Calculated properties

Compound	Space group	Functional	Result
rhombohedral InCuPdSr	R3m	r2SCAN meta-GGA	volume of the unit cell (hexagonal axes) 286.1 Å³; number of formula units Z 3
triclinic Sn2GaInSrBa2	P1	r2SCAN meta-GGA	volume of the unit cell 495.9 Å³; number of atoms in the cell 14
tetragonal HgMgS2	P-4m2	PBEsol+D3(BJ)	volume of the unit cell 94.76 Å³; number of formula units Z 1
orthorhombic lead tin tetrafluoride (PbSnF4)	Pmmn	r2SCAN+rVV10	volume of the unit cell (12 atoms) 209.0 Å³; volume per atom 17.42 Å³